Simulation summary

At the r2SCAN+rVV10 level, In3Se4S (P1) shows a net magnetic moment of 0.00 μB per formula unit. At the DFT (r2SCAN) level, PtCo2PdNi4 (Pmmm) (remark: another spin order may be lower) shows a net magnetic moment of 7.75 μB per formula unit.